Simulation summary

r²SCAN predicts that BaLaAg10 (Pmmm) has a states at the Fermi level of 0.47 per eV per atom. HSE12s predicts that TiOsFeAl (F-43m) (biaxially strained by +2.4% in the (001) plane) has a density of states within about 0.2 eV of the Fermi level of 0.208 states/eV per atom, a spin polarisation near the Fermi level of 90.05 % and a largest spin moment on one atom of 3.352 μB.